Simulation summary

ScTiCo4 (#216) was studied in SevenNet-0 (machine-learned potential), where its volume of the unit cell equals 307.4 Å³ and its number of atoms in the cell equals 24.
CaZrSe3 (#10) was studied in r2SCAN+rVV10, where its unit cell volume equals 2177 Å³ and its number of formula units Z equals 16.
AgIn2BiI6 (R3) was studied in AM05, where its unit-cell volume (hexagonal axes) equals 1204 Å³ and its number of atoms in the cell equals 30.
Within MS-PBEl, CsRbKIrBr6 (F-43m) is found to have a cell volume V (40 atoms) of 1500 Å³.
Within PET-OMAD-S (machine-learned potential), Pb3SnSe2Te2 (P4/mmm) is found to have a conventional cell volume of 244.5 Å³, a number of formula units Z of 1 and a volume per atom of 30.57 Å³.
CaGaH5 (#4) was studied in r²SCAN, where its cell volume V (Z = 2) equals 148.0 Å³ and its volume per atom equals 10.57 Å³.
Within PET-OMat-S (machine-learned potential), Sc2Ag5Al (#166) is found to have a conventional cell volume (hexagonal axes, 24 atoms) of 440.4 Å³.
Ti4ZnPd (Cmmm) was studied in HISS, where its unit cell volume (Z = 2) equals 191.5 Å³.